{"formula": "Cu4Pt3", "sg": "R3m, #160", "xc": "PET-OMat-S (machine-learned potential)", "bulk modulus [GPa]": 182}
{"formula": "Cu2HfTe2S", "sg": "C2/m", "case": "F on S's site, in the growth that favours it most", "xc": "r2SCAN with HSE06 band edges", "formation energy with Fermi level in mid gap [eV]": 1.40}
{"formula": "Be2ZnSe3", "sg": "Cc, #9", "xc": "r2SCAN+rVV10", "bulk modulus [GPa]": 76}
{"formula": "ordered Mg0.5Cd0.5S0.5Te0.5 (11-20) surface", "sg": "R3m, #160", "case": "thickness t = 6.5 Å", "xc": "HSE06", "surface energy [J/m²]": 0.32}
{"formula": "Sc2BiS", "sg": "Pnma", "xc": "r²SCAN", "surface energy of the lowest termination of the easiest face [J/m²]": 0.78, "work function of the lowest termination of the easiest face [eV]": 4.11}
{"formula": "Ge3Si5", "sg": "Fmm2", "xc": "GFN1-xTB (tight binding)", "volume [Å³ per atom]": 22.8}
{"formula": "NiPdCo2Fe4", "sg": "P4mm, #99", "case": "under 6 GPa pressure", "xc": "PBEsol", "computed band gap [eV]": 0.00}
{"formula": "Sn5Te7", "sg": "C2/m, #12", "xc": "r2SCAN+rVV10", "mean Bader basin volume (Sn) [Å³]": 24.3, "mean Bader basin volume (Te) [Å³]": 38.3}
{"formula": "hafnium(IV) nitride", "sg": "C2/m, #12", "case": "Ta incorporated on the Hf sublattice, 4i position, fractional coordinates 0.23, 0, 0.73", "xc": "r2SCAN with HSE06 band edges", "remark": "further charges may be stable", "transition level below conduction band (+1/0) [eV]": 0.00}
{"formula": "Sc2Se3", "sg": "R-3m", "case": "at 600 K", "xc": "r2SCAN+rVV10", "median speed (heat carriers along the worst direction) [km/s]": 1.6, "median lifetime (heat carriers along the worst direction) [ps]": 28}
{"formula": "CuPtY", "sg": "P-6m2, #187", "xc": "r²SCAN", "absorption of a small sphere in water (400 to 700 nm) [μm²/μm³]": 15, "absorption of a small sphere in water (700 to 1350 nm) [μm²/μm³]": 6.9}
{"formula": "CsKCa2Bi2", "sg": "P4mm", "xc": "r2SCAN+rVV10", "energy above hull [meV/atom]": 14, "cohesive energy [eV/atom]": 2.76, "density [g/cm³]": 4.36, "formation energy with spin-orbit coupling [eV/atom]": -0.867}
{"formula": "MnPO4", "sg": "Pnma", "case": "(010) surface, ending in O over MnPO2, from the bulk band edges", "xc": "r2SCAN+U", "surface electron affinity [eV]": 6.69}
{"formula": "potassium triselenide", "sg": "Cmc21, #36", "xc": "r²SCAN", "net moment [μB per atom]": 0.00}
{"formula": "VSe", "sg": "P63/mmc", "xc": "r²SCAN", "mean linear thermal expansion at 300 K [ppm/K]": 11.1, "mean linear thermal expansion from 300 to 1000 K [ppm/K]": 11.7, "fully quasi harmonic thermal expansion at 300 K [ppm/K]": 11.6, "mean Gruneisen parameter at 300 K": 1.30, "thermal pressure at 300 K [MPa/K]": 2.7, "zero point swelling [% of volume]": 0.50}
{"formula": "AuF", "sg": "P21/m", "xc": "r2SCAN with spin–orbit coupling", "remark": "The undoped crystal's own electrons and holes change the coefficient by 10 μV/K or more up to 10²⁰ per cm³ at 300 K, up to 10²⁰ at 600 K and up to 10²⁰ at 900 K, and the second set's often at heavier doping and lower temperature too. Those values hang on the overlap, and on giving electrons and holes the same relaxation time. r2SCAN can close a real gap. HSE06 gives these bands a gap of 0.23 eV", "undoped Seebeck coefficient (third, 300 K) [μV/K]": -188, "undoped Seebeck coefficient (third, 600 K) [μV/K]": -232, "undoped Seebeck coefficient (third, 900 K) [μV/K]": -246}